Computed values

ScNi4In [No. 216]
functional: r2SCAN
mean interband contribution to Im ε between 800 and 2500 nm: 52.5
volume-normalized absorption cross-section of a small spherical particle in water, averaged over λ = 700–1350 nm: 4.1 μm² per μm³
volume-normalized absorption cross-section of a small spherical particle in water, averaged over λ = 400–700 nm: 18.3 μm² per μm³